{"formula": "Cd4TeSe3", "sg": "Pmm2, No. 25", "case": "Tb_Cd, crystallographic site 1b, atomic coordinates (0, 0.5, 0.04)", "xc": "r²SCAN+rVV10 with HSE06 band edges", "remark": "4f levels left out", "transition level above valence band (+1/0) [eV]": 1.27, "transition level below conduction band (+1/0) [eV]": 0.01}
{"formula": "Cu4Zr7S16", "sg": "R3m", "case": "S vacancy, site 9b at 0.17 0.83 0.02", "xc": "r²SCAN with HSE06 band edges", "remark": "further charges may be stable", "transition level above valence band (+2/+1) [eV]": 1.06, "transition level below conduction band (+2/+1) [eV]": 0.03, "transition level above valence band (+1/0) [eV]": 1.08, "transition level below conduction band (+1/0) [eV]": 0.01}
{"formula": "SrCuAs", "sg": "P63/mmc, No. 194", "case": "v_As", "xc": "DD-RSH-CAM", "remark": "further charges may be stable", "transition level above valence band (+1/0) [eV]": 0.62, "transition level below conduction band (+1/0) [eV]": 0.03}
{"formula": "Sn3O4", "sg": "P21/c, No. 14", "case": "v_O, on the 4e position, fractional coordinates 0.23, 0.68, 0.5", "xc": "DD-RSH-CAM", "remark": "further charges may be stable", "transition level above valence band (+2/0) [eV]": 1.05, "transition level below conduction band (+2/0) [eV]": 1.86, "transition level above valence band (0/-1) [eV]": 2.45, "transition level below conduction band (0/-1) [eV]": 0.46}
{"formula": "LaNbO4", "sg": "I41/a, No. 88", "case": "La_i", "xc": "HSE06 hybrid DFT", "transition level above valence band (-2/-3) [eV]": 5.54, "transition level below conduction band (-2/-3) [eV]": 0.24}
{"formula": "B1 MgO", "case": "F_O-B_Mg associate", "xc": "r2SCAN meta-GGA", "remark": "B_Mg–F_O(-2) can rearrange into a lower defect; B_Mg–F_O can rearrange into a lower defect; at or just beyond a band edge in HSE06", "transition level above valence band (-1/-2) [eV]": 5.82}
{"formula": "MgCd2ZnTe4", "sg": "I-4, No. 82", "case": "N_Te", "xc": "HSE06 hybrid DFT", "remark": "further charges may be stable", "transition level above valence band (+1/-1) [eV]": 0.17, "transition level below conduction band (+1/-1) [eV]": 1.97}
{"formula": "InGa2Te3", "sg": "C2/m", "case": "interstitial H", "xc": "r²SCAN+rVV10 with HSE06 band edges", "transition level above valence band (+1/-1) [eV]": 0.92, "transition level below conduction band (+1/-1) [eV]": 0.70}